Calculations on La₃DyO₆ (R-3) with r²SCAN yield an in-plane (ab) electron effective mass of 0.65 m0 and an effective electron mass in the c direction of 0.56 m0. With r²SCAN, we obtain for Heusler YAu₂In an Y-projected ⟨ωph⟩ of 139 cm^-1, an Au-projected ⟨ωph⟩ of 57 cm^-1 and an In-projected ⟨ωph⟩ of 97 cm^-1. Calculations on a film of HfS₃(001) on Bi₂SiO₅(100) with r2SCAN+rVV10 yield a work of separation W_sep of 0.277 J/m^2, a d_min (film–substrate) of 2.98 Å and an interface dipole (ID) of -0.204 eV. Calculations on TmPS (Pnma) with r²SCAN yield a n(Tm 5d) per atom summed over filled states of 2.0, a n(P 3p) per atom summed over filled states of 3.5, a n(S 3p) per atom summed over filled states of 4.7 and an occupied S 3p band center relative to the valence band maximum of -3.07 eV. With r2SCAN with hybrid band edges, we obtain for the a-Ti₀.₉Ta₀.₁O₂.₀₅–InAlAs₂ interface (remark: a learned potential made the glass; this method failed its lab check) a valence band offset (barrier for holes) of 2.956 eV. Calculations on SrInNbO₅ (C2/c) with HSE06 yield a calculated electronic band gap of 4.2 eV. With r²SCAN, we obtain for YSb₃O₉ (P2₁/m) (at T = 300 K) a median phonon mean free path for heat conduction of 69 nm, a median vg (heat carriers) of 3.4 km s⁻¹ and a median relaxation time τ of the heat carriers of 17 ps. With r2SCAN+SOC, we obtain for electron carriers in AuScSnTe₃ (P2₁/m) (remark: The undoped crystal's own electrons and holes change the coefficient by 10 μV/K or more up to 10¹⁸ per cm³ at 300 K, up to 10¹⁹ at 600 K and up to 10²⁰ at 900 K, and the second set's often at heavier doping and lower temperature too. Those values, of which some even have their sign reversed, hang on the gap, and on giving electrons and holes the same relaxation time. r2SCAN usually makes a gap too narrow. HSE06 gives these bands a gap of 0.54 eV) a maximum PF/τ at 300 K with a Seebeck coefficient of at least 100 μV/K in magnitude of 9.8 ×10¹⁰ W/(m K² s). Calculations on CaBiO₃ (R3) with r²SCAN yield a highest polar LO phonon frequency of 594 cm^-1. Calculations on In2Ga2PAs3 (F-43m) with BEEF-vdW yield a ΔEf of -0.3 eV per atom. With r²SCAN, we obtain for Ca₃NiIn₃Ge₂ (P-62m) an imaginary dielectric function ε2 (interband only) at 0.5 eV of 16, an imaginary dielectric function ε2 (interband only) at 0.75 eV of 20, an imaginary dielectric function ε2 (interband only) at 1 eV of 25, an imaginary dielectric function ε2 (interband only) at 1.25 eV of 29, an imaginary dielectric function ε2 (interband only) at 1.5 eV of 27 and an imaginary dielectric function ε2 (interband only) at 2 eV of 27. With r²SCAN, we obtain for PdPtCuAl (F-43m) (remark: elastically unstable) an elastic stiffness C11 of 153 GPa, an elastic stiffness C12 of 216 GPa and an elastic stiffness C44 of 99.7 GPa. With r2SCAN+rVV10 shifted to the HSE06 gap, we obtain for Na(BF₄)₂ (C2/m) a static index of refraction (electronic only) of 1.48, an ion-clamped dielectric constant of 2.19, a RI at 589 nm of 1.57, a static electronic birefringence of 0.423, an optical anisotropy Δn (589 nm) of 0.613 and an optical absorption edge at 1 μm⁻¹ (direct transitions only) of 2.95 eV. Calculations on HPb₂PF₁₀ (P-1) with r²SCAN yield a calculated largest gap near EF of 6.110 eV and a calculated energy of the lowest unoccupied state relative to the highest occupied state of 6.110 eV. Calculations on Mg₃AuIn (C2/m) with r²SCAN yield a first-neighbor distance r(Mg–Au) of 2.69 Å and a first-neighbor distance r(Au–In) of 2.89 Å. With r2SCAN+U and HSE06, we obtain for CrSO₄·3H₂O (Cc) a band center of the strongest IR absorption of 3298 cm^-1, an intensity of the strongest IR band of 3841 km/mol, an IR intensity summed over all modes of 15684 km/mol and a highest polar LO phonon frequency of 3605 cm^-1. Calculations on a random solid solution of Ni₂Si₀.₅Ge₀.₅O₄ (Fd-3m) with r2SCAN+U yield a mixing energy of 1.7 meV/atom, an interaction parameter Ω of 0.047 eV per shared site, a net spin magnetic moment per atom of 0.00 μB/atom, a density of 5.69 g/cc and a relative volume deviation from Vegard's law of 0.0 %. With r²SCAN, we obtain for Ba₂La₂O₅ (Pnma) (at T = 300 K) a 50% thermal conductivity accumulation frequency of 39 cm^-1 and a 90% thermal conductivity accumulation frequency of 205 cm^-1. Calculations on Li₂CeCl₆ (P-31c) with r2SCAN+rVV10 yield a first-neighbor distance r(Li–Cl) of 2.57 Å and a first-neighbor distance r(Ce–Cl) of 2.63 Å. Calculations on Pt4AgZn8 (Pmm2) with r²SCAN yield a CIE L* of 82, an a* coordinate in CIELAB color space of 2, a colour coordinate b* of 6 and a CIELAB chroma C* of 6. Calculations on a film of YVO₄(100) on LuVO₄(100) with r2SCAN+rVV10 yield a work of separation W_sep of 1.64 J/m^2, a d_min (film–substrate) of 2.23 Å and an interface dipole (ID) of -0.239 eV. With r²SCAN, we obtain for C₆H₁₅BrN₃NaO₃ (P31c) a refractive index n⊥ for polarisation normal to c of 1.650 and a refractive index for light polarized along the c axis of 1.618. Calculations on Cs2Sr(SeO3)2 (R-3m) with r2SCAN shifted to the HSE06 gap yield a no(589 nm) of 1.79 and a refractive index n in the crystallographic c direction at λ = 589 nm of 1.67. Experiment gives Bi2O3 (monoclinic, P21/c) a cohesive energy of 3.573 eV per atom (0 K). Experiment gives Bi2O3 (α, P21/c) a density of 9.2 g/cm³ (directly measured density). Calculations on HP-Bi₂O₃ with r2SCAN+rVV10 yield a density of 9.99 g/cc, an energy relative to competing phases of 27 meV/atom and a cohesive energy per atom of 4.05 eV per atom.